erlichmanite (osmium disulfide) by r2SCAN meta-GGA -> DOS effective mass md* of the conduction band 0.26 m0, NC (300 K) 3.3e+18 per cm³, energy separation to the next conduction band 1.93 eV, effective mass of a hole (m*h) 0.94 m0, mdh* 3.1 m0, valence-band effective DOS at 300 K 1.4e+20 per cm³
Hf2MnSr3O9 (space group P-3m1) by r²SCAN+U -> DOS effective mass md* of the conduction band 11 m0, NC (300 K) 8.6e+20 per cm³, energy offset of the next same-spin conduction band 0.00 eV, effective mass of a hole (m*h) 2.1 m0, mdh* 5.3 m0, valence-band effective DOS at 300 K 3.1e+20 per cm³
AmCm3V4O16 (space group C222) by r2SCAN meta-GGA -> DOS effective mass md* of the conduction band 14 m0, NC (300 K) 1.4e+21 per cm³, energy offset of the next same-spin conduction band 0.65 eV, energy distance to the bottom of the conduction band of opposite spin 0.71 eV, effective mass of a hole (m*h) 31 m0, mdh* 8.9 m0
In5FrS8 (space group C2/m) by r2SCAN meta-GGA -> DOS effective mass md* of the conduction band 0.20 m0, NC (300 K) 2.2e+18 per cm³, energy separation to the next conduction band 0.79 eV, effective mass of a hole (m*h) 1.5 m0, mdh* 3.4 m0, valence-band effective DOS at 300 K 1.6e+20 per cm³
FeLiSe4O10 (space group Pnc2) by r²SCAN+U -> DOS effective mass md* of the conduction band 20 m0, NC (300 K) 2.3e+21 per cm³, energy offset of the next same-spin conduction band 0.00 eV, effective mass of a hole (m*h) 1.4 m0, mdh* 1.9 m0, valence-band effective DOS at 300 K 6.7e+19 per cm³
gallium tantalate (space group Pbcn) by r2SCAN meta-GGA -> DOS effective mass md* of the conduction band 0.87 m0, NC (300 K) 2e+19 per cm³, energy separation to the next conduction band 0.54 eV, effective mass of a hole (m*h) 2.1 m0, mdh* 3.3 m0, valence-band effective DOS at 300 K 1.5e+20 per cm³
CaV4O20P4 (space group P-1) by r²SCAN+U -> DOS effective mass md* of the conduction band 2.0 m0, NC (300 K) 7e+19 per cm³, energy offset of the next same-spin conduction band 0.22 eV, energy distance to the bottom of the conduction band of opposite spin 0.38 eV, effective mass of a hole (m*h) 2.5 m0, mdh* 1.9 m0
FrF3 (space group P2_12_12_1) by r2SCAN meta-GGA -> DOS effective mass md* of the conduction band 24 m0, NC (300 K) 3e+21 per cm³, energy separation to the next conduction band 0.00 eV, effective mass of a hole (m*h) 29 m0, mdh* 26 m0, valence-band effective DOS at 300 K 3.4e+21 per cm³
InK2CsCl6 (space group R3) by r²SCAN+rVV10 -> DOS effective mass md* of the conduction band 0.85 m0, NC (300 K) 2e+19 per cm³, energy separation to the next conduction band 2.02 eV, effective mass of a hole (m*h) 17 m0, mdh* 21 m0, valence-band effective DOS at 300 K 2.4e+21 per cm³
TaScCd2O6 (space group P2_1/c) by r2SCAN meta-GGA -> DOS effective mass md* of the conduction band 0.38 m0, NC (300 K) 5.9e+18 per cm³, energy separation to the next conduction band 0.80 eV, effective mass of a hole (m*h) 5.0 m0, mdh* 6.5 m0, valence-band effective DOS at 300 K 4.2e+20 per cm³
K2Y4Cu4S9 (space group C2/m) by r2SCAN meta-GGA -> DOS effective mass md* of the conduction band 1.3 m0, NC (300 K) 3.5e+19 per cm³, energy separation to the next conduction band 0.70 eV, effective mass of a hole (m*h) 1.2 m0, mdh* 1.4 m0, valence-band effective DOS at 300 K 4e+19 per cm³
Zn2MgTeO6 (space group C2/c) by r2SCAN meta-GGA -> DOS effective mass md* of the conduction band 0.35 m0, NC (300 K) 5.2e+18 per cm³, energy separation to the next conduction band 1.93 eV, effective mass of a hole (m*h) 4.2 m0, mdh* 4.4 m0, valence-band effective DOS at 300 K 2.3e+20 per cm³
TiCrAgSe4 (space group Ima2) by r2SCAN meta-GGA -> DOS effective mass md* of the conduction band 2.4 m0, NC (300 K) 9.1e+19 per cm³, energy offset of the next same-spin conduction band 0.00 eV, effective mass of a hole (m*h) 0.49 m0, mdh* 0.90 m0, valence-band effective DOS at 300 K 2.1e+19 per cm³
Ru2MgSrO8 (space group P-3m1) by r2SCAN meta-GGA -> DOS effective mass md* of the conduction band 4.9 m0, NC (300 K) 2.8e+20 per cm³, energy offset of the next same-spin conduction band 0.03 eV, effective mass of a hole (m*h) 7.1 m0, mdh* 9.5 m0, valence-band effective DOS at 300 K 7.4e+20 per cm³
HgTlAt (space group P4/nmm) by r²SCAN+rVV10 -> DOS effective mass md* of the conduction band 0.37 m0, NC (300 K) 5.7e+18 per cm³, energy separation to the next conduction band 0.00 eV, effective mass of a hole (m*h) 0.48 m0, mdh* 1.2 m0, valence-band effective DOS at 300 K 3.5e+19 per cm³
Sn2(SO4)3 (space group R-3) by r2SCAN meta-GGA -> DOS effective mass md* of the conduction band 4.3 m0, NC (300 K) 2.2e+20 per cm³, energy separation to the next conduction band 0.09 eV, effective mass of a hole (m*h) 20 m0, mdh* 17 m0, valence-band effective DOS at 300 K 1.7e+21 per cm³
CdAg2SiSe2S2 (space group Fmm2) by r2SCAN meta-GGA -> DOS effective mass md* of the conduction band 0.17 m0, NC (300 K) 1.8e+18 per cm³, energy separation to the next conduction band 1.67 eV, effective mass of a hole (m*h) 0.90 m0, mdh* 1.5 m0, valence-band effective DOS at 300 K 4.7e+19 per cm³
potassium hexafluorohafnate (space group C2/c) by r2SCAN meta-GGA -> DOS effective mass md* of the conduction band 5.4 m0, NC (300 K) 3.1e+20 per cm³, energy separation to the next conduction band 0.27 eV, effective mass of a hole (m*h) 13 m0, mdh* 17 m0, valence-band effective DOS at 300 K 1.7e+21 per cm³
C7H8CdN4O5S (space group P2_1) by r²SCAN+rVV10 -> DOS effective mass md* of the conduction band 4.1 m0, NC (300 K) 2.1e+20 per cm³, energy separation to the next conduction band 0.00 eV, effective mass of a hole (m*h) 13 m0, mdh* 12 m0, valence-band effective DOS at 300 K 1.1e+21 per cm³
RhAgLiF5 (space group C2/c) by r2SCAN meta-GGA -> DOS effective mass md* of the conduction band 8.9 m0, NC (300 K) 6.7e+20 per cm³, energy separation to the next conduction band 0.76 eV, effective mass of a hole (m*h) 5.6 m0, mdh* 13 m0, valence-band effective DOS at 300 K 1.1e+21 per cm³
AgLaBaSe3 (space group Cmcm) by r²SCAN+rVV10 -> DOS effective mass md* of the conduction band 0.82 m0, NC (300 K) 1.9e+19 per cm³, energy separation to the next conduction band 0.31 eV, effective mass of a hole (m*h) 0.98 m0, mdh* 1.1 m0, valence-band effective DOS at 300 K 2.9e+19 per cm³
Ba2ThRuO6 (space group C2/m) by r2SCAN meta-GGA -> DOS effective mass md* of the conduction band 9.6 m0, NC (300 K) 7.5e+20 per cm³, energy offset of the next same-spin conduction band 0.00 eV, effective mass of a hole (m*h) 2.5 m0, mdh* 3.2 m0, valence-band effective DOS at 300 K 1.4e+20 per cm³
FrKSe5 (space group Cm) by r²SCAN+rVV10 -> DOS effective mass md* of the conduction band 0.83 m0, NC (300 K) 1.9e+19 per cm³, energy separation to the next conduction band 0.88 eV, effective mass of a hole (m*h) 1.4 m0, mdh* 2.0 m0, valence-band effective DOS at 300 K 7.3e+19 per cm³
ThBeN2 (space group Cmcm) by r2SCAN meta-GGA -> DOS effective mass md* of the conduction band 0.48 m0, NC (300 K) 8.3e+18 per cm³, energy separation to the next conduction band 2.06 eV, effective mass of a hole (m*h) 0.52 m0, mdh* 1.2 m0, valence-band effective DOS at 300 K 3.4e+19 per cm³
YTh3O8 (space group C2/m) by r2SCAN meta-GGA -> DOS effective mass md* of the conduction band 3.4 m0, NC (300 K) 1.6e+20 per cm³, energy offset of the next same-spin conduction band 4.08 eV, energy distance to the bottom of the conduction band of opposite spin 4.05 eV, effective mass of a hole (m*h) 3.0 m0, mdh* 3.6 m0
FeCoFrF6 (space group Imma) by r²SCAN+U -> DOS effective mass md* of the conduction band 10 m0, NC (300 K) 8.3e+20 per cm³, energy offset of the next same-spin conduction band 0.00 eV, energy distance to the bottom of the conduction band of opposite spin 2.04 eV, effective mass of a hole (m*h) 12 m0, mdh* 6.1 m0
YInV2O8 (space group I-4m2) by r2SCAN meta-GGA -> DOS effective mass md* of the conduction band 2.2 m0, NC (300 K) 8.2e+19 per cm³, energy separation to the next conduction band 0.37 eV, effective mass of a hole (m*h) 4.2 m0, mdh* 4.6 m0, valence-band effective DOS at 300 K 2.5e+20 per cm³
NaVO(PO4) (space group P21/c) by r²SCAN+U -> DOS effective mass md* of the conduction band 7.8 m0, NC (300 K) 5.5e+20 per cm³, energy offset of the next same-spin conduction band 0.00 eV, effective mass of a hole (m*h) 5.1 m0, mdh* 11 m0, valence-band effective DOS at 300 K 8.9e+20 per cm³
Tb2CeRb3S6 (space group C2/m) by r²SCAN+rVV10 -> DOS effective mass md* of the conduction band 1.0 m0, NC (300 K) 2.5e+19 per cm³, energy offset of the next same-spin conduction band 0.18 eV, energy distance to the bottom of the conduction band of opposite spin 0.06 eV, mdh* 20 m0, valence-band effective DOS at 300 K 2.3e+21 per cm³
K2Co3(P2O7)2·2H2O (space group P2_1/c) by r²SCAN+U -> DOS effective mass md* of the conduction band 18 m0, NC (300 K) 1.9e+21 per cm³, energy offset of the next same-spin conduction band 0.12 eV, mdh* 17 m0, valence-band effective DOS at 300 K 1.8e+21 per cm³, E(VB) − E(VB−1) in the spin channel of the valence-band maximum 0.02 eV
Be2AcNaH8 (space group P-3) by r2SCAN meta-GGA -> DOS effective mass md* of the conduction band 5.8 m0, NC (300 K) 3.5e+20 per cm³, energy separation to the next conduction band 0.00 eV, effective mass of a hole (m*h) 2.0 m0, mdh* 7.4 m0, valence-band effective DOS at 300 K 5e+20 per cm³
NbInF6 (space group R-3) by r2SCAN meta-GGA -> DOS effective mass md* of the conduction band 16 m0, NC (300 K) 1.6e+21 per cm³, energy separation to the next conduction band 0.01 eV, effective mass of a hole (m*h) 1.7 m0, mdh* 3.4 m0, valence-band effective DOS at 300 K 1.6e+20 per cm³